Simulation summary

| Formula | Theory | Remark | Vibrational contribution to the thermal conductivity at 300 K [W m⁻¹ K⁻¹] |
|---|---|---|---|
| a-Fe₇₁Hf₁₄Co₉Si₆ (at.%) | r2SCAN | a learned potential made the glass; this method failed its lab check | 0.64 |